First-principles data

Calculations on NaK2OBr [P4/mmm, tetragonal] with PBEsol yield an elastic constant C33 of 63.14 GPa, an elastic constant C44 of 14.75 GPa, a Poisson's ratio (Hill average) of 0.232, a longitudinal speed of sound in a polycrystal of 4.207 km/s, a transverse speed of sound in a polycrystal of 2.485 km/s and an elastic Debye temperature of 281.2 K.